HSE06+BSE predicts that rhombohedral AsCaClMg (space group R-3m) (at 6 GPa) has a binding energy of the first direct exciton of 0.391 eV and a n(589 nm) with excitonic effects of 2.658.